Ba4CaLa3Te8 (R-3m)
functional: r²SCAN+rVV10
wavelength at the reflectance minimum: 720 nm
reflectance R(λ_dip): 8 %

Mg3ZnSe4 (P-43m)
functional: r²SCAN+rVV10
direction-averaged coefficient of linear thermal expansion (CLTE) at room temperature: 6.0 10⁻⁶/K
average linear CTE (300–1000 K): 6.7 10⁻⁶/K
fully quasi-harmonic thermal expansion coefficient at room temperature: 6.1 10⁻⁶/K
average Gruneisen parameter at room temperature: 0.63
(∂P/∂T)_V at room temperature: 0.96 MPa/K
zero-point volume expansion: 0.47 % of volume

Ga2Mn2Se5, sheet, 2L, θ = 0°, Se aligned over a deeper Se atom
functional: r²SCAN+rVV10
N(E) within ~0.2 eV of EF: 0.057 states/eV per atom
maximum spin magnetic moment on a single atom: 4.525 Bohr magnetons
bilayer binding energy: 0.261 J/m²

B4Ba2Ir3Rh2 (Fmmm)
functional: r2SCAN
CIE L*: 73
CIE a*: 2
b*: 6
C* value in CIELAB color space: 6